Calculated properties

Li2ZnGeSe2S2 (Pmn21) / r²SCAN+rVV10 / formation energy: -0.96 eV per atom
Cd2Zn5S7 (R3m) / r2SCAN / density: 4.357 g/cm³ / mean distance to the nearest neighbour: 2.355 Å / lattice constant a: 3.893 Å / lattice constant c: 67.60 Å / mean distance from the S site to its 4 nearest neighbours: 2.397 Å
Ca2MnO4 (I41/acd), (001) surface, ending in O over Ca / r²SCAN+U / surface energy: 0.88 J/m²
In2PAs (P3m1) / PET-MAD-S 1.6 (machine-learned potential) / formation energy: -0.04 eV per atom